Computed values

DFT (r2SCAN) gives Tl2CrUS4 (P2/m) an enthalpy of formation of -1.1 eV atom⁻¹.
DFT (r2SCAN) gives Y4SbS2 (Cmcm) a R(450 nm) of 32 %, a R(550 nm) of 40 %, a R(633 nm) of 46 % and a R(650 nm) of 47 %.
DFT (r2SCAN) predicts that CaAlTaO5 (C2/c) has a rigidity modulus of 47.4 GPa, a tensile modulus of 126 GPa, a Poisson's ratio ν of 0.33, a mass per unit volume of 5.41 g cm⁻³, a bulk modulus under hydrostatic loading of 112 GPa and a universal elastic anisotropy index of 5.6.
hybrid DFT (HSE06) gives neutral antisite germanium on the tin sublattice in Sn2SiGe3 (I-4m2) (supercell of 30 atoms) a mean density of states in a window of roughly ±0.4 eV centred on EF of 0.014 states/eV per atom.
DFT (r2SCAN) predicts that Zr8Sb (I4/mmm) has an enthalpy of formation of -0.2 eV atom⁻¹.
DFT (r2SCAN) predicts that antifluorite magnesium germanide (600 K) has a third-order force as a percentage of the second-order force for classical thermal displacements of 28, a four-phonon scattering as a percentage of all scattering of heat-carrying phonons of 14 and a coherence contribution to lattice thermal conductivity in percent of 5.
DFT (r2SCAN) gives BaRhIrB2 (I-4m2) a B-site Vzz of 1.19 ×10²¹ V/m², a η of the EFG at B of 0.39, a B quadrupolar coupling constant CQ (absolute value) of 1.17 MHz and a highest ν_NQR(B) of 0.600 MHz.
r²SCAN+rVV10 gives single-layer BiOCl contacted by IrO2 (110) (remark: the sheet didn't stay whole) an unrelaxed work of adhesion of 0.838 J/m², an equilibrium interlayer distance deq of 1.722 Å, a WF of the contact of 5.983 eV and a change in vacuum level upon adsorption of the 2D material of -1.037 eV.
DFT (r2SCAN) gives Ca3Ga4Al7 (C2/m) a first-neighbor distance r(Ga–Al) of 2.57 Å and a first-neighbor distance r(Ca–Ga) of 3.07 Å.
DFT (r2SCAN) gives Ca4AuZn2 (I4/mmm) a Zn quadrupolar coupling constant CQ (absolute value) of 2.84 MHz and a highest ν_NQR(Zn) of 0.761 MHz.
r²SCAN+rVV10 predicts that Ag2CdSnTe4 (I-42m) has an occupation n_4d per Ag atom of 9.9, an occupied Ag 4d band center relative to the valence band maximum of -4.00 eV, an occupation n_4d per Cd atom of 10, an occupied Cd 4d band center relative to the valence band maximum of -8.84 eV, an occupation n_5s per Sn atom of 1.4 and an occupied Sn 5s band center relative to the valence band maximum of -8.30 eV.
HSE06 with spin–orbit coupling predicts that mobile holes (h⁺) in Hf2TiS6 (C2/m) has a 300 K Seebeck coefficient when doped to 1e+18 carriers per cubic centimeter of 583 uV/K, a 300 K Seebeck coefficient when doped to 1e+19 carriers per cubic centimeter of 385 uV/K, a 300 K Seebeck coefficient when doped to 1e+20 carriers per cubic centimeter of 190 uV/K and a 300 K Seebeck coefficient when doped to 1e+21 carriers per cubic centimeter of 51 uV/K.
PET-MAD-S 1.6 (machine-learned potential) gives In3Ga3PSb5 (Pm) a G_VRH of 25.46 GPa, an isotropic Young's modulus in the Voigt–Reuss–Hill (VRH) scheme of 64.88 GPa, a Poisson's ratio from the Hill-averaged bulk and shear moduli of 0.274, an empirically estimated Vickers hardness of 3.844 GPa, a longitudinal wave velocity of the polycrystalline aggregate of 3.875 km s⁻¹ and a polycrystalline shear wave velocity of 2.161 km s⁻¹.
hybrid DFT (HSE06) gives PbFeBr5 (C2/c) a highest Fe on-site moment magnitude within atom-centered spheres of 3.92 μ_B and a highest Br on-site moment magnitude within atom-centered spheres of 0.13 μ_B.
DFT (r2SCAN) gives Ni9AlSi2 (P4/mmm) an occupation n_3d per Ni atom of 8.9, a DOS-weighted average of E − EF over occupied Ni 3d states of -2.15 eV, an occupation n_3p per Al atom of 2.4, a DOS-weighted average of E − EF over occupied Al 3p states of -4.38 eV, an occupation n_3p per Si atom of 3.0 and a DOS-weighted average of E − EF over occupied Si 3p states of -5.10 eV.
DFT (r2SCAN) gives Cu2ZnSiSe3S (Cm) an elastic constant C11 of 124 GPa, an elastic constant C12 of 38.3 GPa, an elastic constant C13 of 61.6 GPa, an elastic constant C22 of 131 GPa, an elastic constant C23 of 61.5 GPa and an elastic constant C33 of 103 GPa.